Computed values

* Cl5In2K3 (I4/mmm): GGA-PBEsol conventional cell volume (Z = 2) 610.8 Å³
* AlCl6Rh (C2): HSE06+D3 conventional cell volume 363.2 Å³, number of formula units Z 2
* PS3Zn (C2/m): PET-MAD-S 1.6+D3(BJ) (machine-learned potential) conventional cell volume 392.7 Å³, number of atoms in the cell 20, volume per atom 19.64 Å³
* In2O6PbZn (R3): r²SCAN conventional cell volume (hexagonal axes) 376.5 Å³, number of atoms in the cell 30, volume per atom 12.55 Å³
* FeF3 (P6/mmm): r2SCAN+U conventional cell volume (Z = 3) 186.6 Å³, volume per atom 15.55 Å³
* Ni9Sb2Ta (P4/mmm): r²SCAN conventional cell volume (Z = 1) 149.2 Å³
* CrF6Mg (R-3): r²SCAN conventional cell volume (hexagonal axes, 24 atoms) 288.5 Å³
* NiO6SrTe (P312): HSE conventional cell volume 118.0 Å³, number of atoms in the cell 9
* AlGaIn2P4 (Cm): MACE-MPA-0+D3(BJ) (machine-learned potential) conventional cell volume 367.5 Å³, number of formula units Z 2, volume per atom 22.97 Å³
* AgGa3La2Pt4 (P-4m2): r²SCAN conventional cell volume (10 atoms) 197.4 Å³
* HfMoB4 (Immm): optB86b-vdW conventional cell volume 111.5 Å³, number of formula units Z 2, volume per atom 9.288 Å³
* C14H18Cl2N2Pd (P-1): r2SCAN+rVV10 conventional cell volume (37 atoms) 360.4 Å³
* Ir2NiSi3Ti3 (P-62m): GGA-PBEsol conventional cell volume (9 atoms) 122.8 Å³
* BrCa6H2N3 (P-3m1): r²SCAN conventional cell volume (Z = 1) 208.9 Å³
* Cu3Sb4Y3 (I-43d): r²SCAN conventional cell volume 876.0 Å³, number of atoms in the cell 40
* CHf2N (P4/mmm): GGA-PBE conventional cell volume (4 atoms) 48.38 Å³